With MACE-MPA-0 (machine-learned potential), we obtain for Rb$_2$NaBi (Cmcm, No. 63) a unit-cell volume (16 atoms) of 730.8 Å³. With CHGNet 0.3.0 (machine-learned potential), we obtain for hcp nickel (P6$_3$/mmc, No. 194) a unit-cell volume of 21.47 Å³ and a number of atoms in the cell of 2. With PBEsol, we obtain for YMnRuGe$_2$ (F222, No. 22) a unit-cell volume (Z = 4) of 336.3 Å³. With r2SCAN, we obtain for Ba$_3$CeRe$_2$N$_8$ (P$\bar{3}$m1, No. 164) a unit-cell volume of 252.3 Å³ and a number of formula units Z of 1. Calculations on Hg$_4$MgSe$_2$Te$_3$ (Imm2, No. 44) with r2SCAN yield a unit-cell volume of 649.6 Å³, a number of formula units Z of 2 and a volume per atom of 32.48 Å³. Calculations on InLi3Se2 (Cmme) with PBEsol yield a unit-cell volume of 705.7 Å³ and a number of atoms in the cell of 24. Calculations on indium monoiodide (InI) (Cmcm, No. 63) with LDA yield a unit-cell volume (8 atoms) of 268.9 Å³. With PBEsol, we obtain for W$_7$Mo (R$\bar{3}$m, No. 166) a unit-cell volume (hexagonal axes) of 751.2 Å³ and a number of formula units Z of 6. With r2SCANh, we obtain for delafossite silver indium oxide a unit-cell volume (hexagonal axes, Z = 3) of 175.7 Å³. Calculations on BiMg$_2$Te$_2$ (P$\bar{3}$m1, No. 164) with r2SCAN+rVV10 yield a unit-cell volume of 338.4 Å³ and a number of atoms in the cell of 10. Calculations on Sn$_3$GeSi$_9$C (Cm, No. 8) with r2SCAN yield a unit-cell volume (28 atoms) of 591.9 Å³. With SevenNet-0+D3(BJ) (machine-learned potential), we obtain for α-beryllium dichloride (Ibam, No. 72) a unit-cell volume (12 atoms) of 264.2 Å³. Calculations on CdLaZnIn2 (I4mm) with WC yield a unit-cell volume of 235.1 Å³ and a number of formula units Z of 2. With HSE06, we obtain for BeSiBi$_2$ (I$\bar{4}$2d, No. 122) a unit-cell volume (Z = 4) of 430.3 Å³. With EAM (force field), we obtain for Pd$_7$Au$_5$ (C2/m, No. 12) a unit-cell volume of 376.4 Å³ and a number of atoms in the cell of 24. With AM05, we obtain for CdSbO$_2$I (P2$_1$/m, No. 11) a unit-cell volume of 206.2 Å³ and a number of atoms in the cell of 10. Calculations on CrB-type strontium monosilicide with rev-vdW-DF2 yield a unit-cell volume (8 atoms) of 217.4 Å³ and a volume per atom of 27.17 Å³. With r2SCAN+rVV10, we obtain for (H$_3$O)$_4$K$_3$Li(SO$_4$)$_4$ (P1, No. 1) a unit-cell volume of 451.6 Å³ and a number of atoms in the cell of 40. With r2SCAN+rVV10, we obtain for Ta$_2$CoZn (P4/mmm, No. 123) a unit-cell volume (4 atoms) of 58.65 Å³ and a volume per atom of 14.66 Å³. Calculations on Sn2GeSi2C (Cm) with r2SCAN yield a unit-cell volume (12 atoms) of 252.7 Å³ and a volume per atom of 21.06 Å³. With r2SCAN, we obtain for SrMg$_5$ (P6/mmm, No. 191) a unit-cell volume (Z = 1) of 166.3 Å³. With r2SCAN, we obtain for Mg$_2$BN$_2$I (C2/c, No. 15) a unit-cell volume of 395.3 Å³, a number of formula units Z of 4 and a volume per atom of 16.47 Å³. Calculations on NaInHfF$_6$ (P312, No. 149) with LDA (remark: doubtful: it relaxed to a cell whose proportions differ from the given one's by over 8%) yield a unit-cell volume of 144.3 Å³ and a number of atoms in the cell of 9. With PBEsol, we obtain for Li$_2$Zr$_5$N$_7$ (I4/mmm, No. 139) a unit-cell volume of 318.1 Å³ and a number of atoms in the cell of 28.